Computed values

formula, symmetry, theory, E_f [eV/atom]
CaCrP4O12, C2/c, r2SCAN+U, -2.57